the RPA on a reaction (on r²SCAN's orbitals, with some energies from r²SCAN) gives Cu5S4 [I-42m] (remark: from its rivals) an average potential for lithium uptake down to 0.05 V in the random phase approximation of 1.61 V.